Calculated properties

Crystal & Space group & Functional & Result \\
\hline
Ba2CuTeO6 & C2/m & r²SCAN+U & calculated smallest direct band-gap energy Eg,dir 1.93 eV; calculated Eg (with SOC) 1.84 eV \\
Na6AuF12 & P-1 & r2SCAN meta-GGA & absolute difference between majority- and minority-spin VBM energies 0.04 eV; energy of the other spin channel's band edge above the conduction band minimum 0.02 eV \\